PBEsol run on ordered Cd0.5Zn0.5Se (P-4m2), ε_biax = +2% in the (001) plane, all other strains zero (remark: doubtful) finished: relative permittivity εr (electronic contribution, averaged over directions) = 9.101, n∞ (orientational average) = 3.017
PBEsol run on Rb5CuSb2 (R-3m) (remark: doubtful) finished: relative permittivity εr (electronic contribution, averaged over directions) = 6.826, n∞ (orientational average) = 2.613